Calculated properties

Within r2SCAN shifted to the HSE06 gap, trigonal FrO$_{8}$SbV$_{2}$ (space group P$\bar{3}$) is found to have a direct absorption onset at α = 1 μm⁻¹ of 4.58 eV, a computed optical absorption onset relative to E$_{g}$ of 0.13 eV, a direct absorption onset at α = 10 μm⁻¹ of 5.17 eV, a direct contribution to the absorption coefficient at 589 nm of 0.00 per μm and a η$_{max}$ of an ideal 0.5 μm thick solar cell (direct transitions only) of 0.0 %.
monoclinic Br$_{8}$CaFe$_{2}$ (space group C2/m) was studied in r2SCAN+U+rVV10 shifted to the HSE06 gap, where its direct absorption onset at α = 1 μm⁻¹ equals 3.00 eV, its computed optical absorption onset relative to E$_{g}$ equals 0.08 eV, its direct absorption onset at α = 10 μm⁻¹ equals 3.13 eV, its direct contribution to the absorption coefficient at 589 nm equals 0.00 per μm and its η$_{max}$ of an ideal 0.5 μm thick solar cell (direct transitions only) equals 4.6 %.
tetragonal C$_{12}$H$_{12}$Ag$_{2}$N$_{8}$Zn (space group P$\bar{4}$2$_{1}$c) was studied in r2SCAN+rVV10 shifted to the HSE06 gap, where its direct absorption onset at α = 1 μm⁻¹ equals 4.99 eV, its computed optical absorption onset relative to E$_{g}$ equals 0.01 eV, its direct absorption onset at α = 10 μm⁻¹ equals 5.16 eV, its direct contribution to the absorption coefficient at 589 nm equals 0.00 per μm and its η$_{max}$ of an ideal 0.5 μm thick solar cell (direct transitions only) equals 0.0 %.
triclinic B$_{17}$H$_{17}$S$_{2}$ (space group P$\bar{1}$) was studied in r2SCAN+rVV10 shifted to the HSE06 gap, where its direct absorption onset at α = 1 μm⁻¹ equals 3.98 eV, its computed optical absorption onset relative to E$_{g}$ equals 0.08 eV, its direct absorption onset at α = 10 μm⁻¹ equals 4.06 eV, its direct contribution to the absorption coefficient at 589 nm equals 0.00 per μm and its η$_{max}$ of an ideal 0.5 μm thick solar cell (direct transitions only) equals 0.0 %.
K2ScSi4O10F (space group I4/m) was studied in r2SCAN shifted to the HSE06 gap, where its direct absorption onset at α = 1 μm⁻¹ equals 7.31 eV, its computed optical absorption onset relative to E$_{g}$ equals 0.75 eV, its direct absorption onset at α = 10 μm⁻¹ equals 7.75 eV, its direct contribution to the absorption coefficient at 589 nm equals 0.00 per μm and its η$_{max}$ of an ideal 0.5 μm thick solar cell (direct transitions only) equals 0.0 %.
hexagonal lutetium oxyselenide (space group P6$_{3}$/mmc) was studied in r2SCAN shifted to the HSE06 gap, where its direct absorption onset at α = 1 μm⁻¹ equals 3.97 eV, its computed optical absorption onset relative to E$_{g}$ equals 0.99 eV, its direct absorption onset at α = 10 μm⁻¹ equals 4.95 eV, its direct contribution to the absorption coefficient at 589 nm equals 0.00 per μm and its η$_{max}$ of an ideal 0.5 μm thick solar cell (direct transitions only) equals 0.4 %.
Within r2SCAN+rVV10 shifted to the HSE06 gap, orthorhombic FH$_{6}$NO$_{2}$ (space group Pnma) is found to have a direct absorption onset at α = 1 μm⁻¹ of 6.40 eV, a computed optical absorption onset relative to E$_{g}$ of 0.05 eV, a direct contribution to the absorption coefficient at 589 nm of 0.00 per μm and a η$_{max}$ of an ideal 0.5 μm thick solar cell (direct transitions only) of 0.0 %.
MgCrAs2O7 (space group P21/c) was studied in r2SCAN+U shifted to the HSE06 gap, where its direct absorption onset at α = 1 μm⁻¹ equals 3.49 eV, its computed optical absorption onset relative to E$_{g}$ equals 0.73 eV, its direct absorption onset at α = 10 μm⁻¹ equals 6.42 eV, its direct contribution to the absorption coefficient at 589 nm equals 0.00 per μm and its η$_{max}$ of an ideal 0.5 μm thick solar cell (direct transitions only) equals 2.0 %.
Within r2SCAN+U shifted to the HSE06 gap, TlCoCl3 (space group Pbca) is found to have a direct absorption onset at α = 1 μm⁻¹ of 4.29 eV, a computed optical absorption onset relative to E$_{g}$ of 0.13 eV, a direct absorption onset at α = 10 μm⁻¹ of 4.95 eV, a direct contribution to the absorption coefficient at 589 nm of 0.00 per μm and a η$_{max}$ of an ideal 0.5 μm thick solar cell (direct transitions only) of 0.0 %.
monoclinic F$_{7}$LaMn (space group P2$_{1}$/c) was studied in r2SCAN+U shifted to the HSE06 gap, where its direct absorption onset at α = 1 μm⁻¹ equals 5.46 eV, its computed optical absorption onset relative to E$_{g}$ equals 0.07 eV, its direct absorption onset at α = 10 μm⁻¹ equals 5.96 eV, its direct contribution to the absorption coefficient at 589 nm equals 0.00 per μm and its η$_{max}$ of an ideal 0.5 μm thick solar cell (direct transitions only) equals 0.0 %.
orthorhombic P$_{2}$Rb$_{2}$S$_{6}$ (space group Immm) was studied in r2SCAN+rVV10 shifted to the HSE06 gap, where its direct absorption onset at α = 1 μm⁻¹ equals 3.00 eV, its computed optical absorption onset relative to E$_{g}$ equals 0.26 eV, its direct absorption onset at α = 10 μm⁻¹ equals 3.59 eV, its direct contribution to the absorption coefficient at 589 nm equals 0.00 per μm and its η$_{max}$ of an ideal 0.5 μm thick solar cell (direct transitions only) equals 4.8 %.
Within r2SCAN shifted to the HSE06 gap, monoclinic GeMg$_{4}$S$_{6}$ (space group Cc) is found to have a direct absorption onset at α = 1 μm⁻¹ of 4.00 eV, a computed optical absorption onset relative to E$_{g}$ of 0.82 eV, a direct absorption onset at α = 10 μm⁻¹ of 4.84 eV, a direct contribution to the absorption coefficient at 589 nm of 0.00 per μm and a η$_{max}$ of an ideal 0.5 μm thick solar cell (direct transitions only) of 0.6 %.